First-principles data

Formula & Space group & Theory & Result \\
\hline
Cs2HgPdCl6 & I4/mmm & r²SCAN+rVV10 & unit cell volume (Z = 2) 577.8 Å³ \\
RbTl2Al2F9 & P4bm & DFT-r2SCAN & unit cell volume 410.5 Å³; number of atoms in the cell 28; volume per atom 14.66 Å³ \\
RbNpCl2F6 & Immm & r²SCAN+rVV10 & unit cell volume 478.2 Å³; number of atoms in the cell 20 \\
chalcopyrite silver indium sulfide & I-42d & DFT (LDA) & unit cell volume 372.9 Å³; number of formula units Z 4; volume per atom 23.31 Å³ \\
InGaSbAs & R3m & DFT-PBEsol & unit cell volume (hexagonal axes) 340.2 Å³; number of formula units Z 3 \\
hexagonal Laves phase LaOs2 & - & optB88-vdW & unit cell volume (12 atoms) 233.0 Å³ \\
In2GeSiO7 & Cm & SevenNet-0 (machine-learned potential) & unit cell volume 284.5 Å³; number of atoms in the cell 22 \\
Y2PtTe2 & R-3m & DFT-r2SCAN & unit cell volume (hexagonal axes, Z = 3) 484.5 Å³ \\